Sc6Ge2Te3S (C2/m, monoclinic) by r²SCAN => spectral reflectance R(λ) at 450 nm 36 %, spectral reflectance R(λ) at 550 nm 37 %, spectral reflectance R(λ) at 633 nm 43 %, spectral reflectance R(λ) at 650 nm 43 %
TiMoNi2Zn2 (P-3m1, trigonal) by PBEsol (remark: without LO-TO splitting) => highest optical phonon frequency at Γ 301 cm^-1